Simulation summary

compound, symmetry, case, theory, remark, highest-frequency Γ mode without LO–TO splitting [cm^-1]
ordered Cs₀.₅K₀.₅Ga₀.₅In₀.₅Cl₃, No. 146, -, DFT-r2SCAN, without LO-TO splitting, 267
AlSe, -, "isolated sheet, biaxially strained in plane by -2%", DFT-r2SCAN, without LO-TO splitting, 470
moganite-type AlO₄P, No. 13, -, DFT-r2SCAN, without LO-TO splitting, 1243
ILaLiN, No. 160, -, DFT-PBEsol, without LO-TO splitting, 598
ordered HfTa₀.₅Nb₀.₅C₂, No. 139, -, PET-OMat-S (machine-learned potential), without LO-TO splitting, 659
AgNO₃, No. 160, -, DFT-r2SCAN, has imaginary modes; without LO-TO splitting, 1331
MgPt₉Ti₂, No. 123, -, SevenNet-l3i5 (machine-learned potential), without LO-TO splitting, 268
Cl₆K₃Sc, No. 148, uniaxially strained by +2.4% along [0001], DFT-HSE06, without LO-TO splitting, 280
KBC4N4, I41/a, -, DFT-r2SCAN, without LO-TO splitting, 2301
ordered Hf₀.₇₅Ti₀.₂₅C, No. 47, -, PET-OMAD-S (machine-learned potential), without LO-TO splitting, 696
AgZnInTe3, Cm, -, MACE-MPA-0 (machine-learned potential), without LO-TO splitting, 172
Cu3IrGa8, Pm-3m, -, DFT-PBEsol, without LO-TO splitting, 221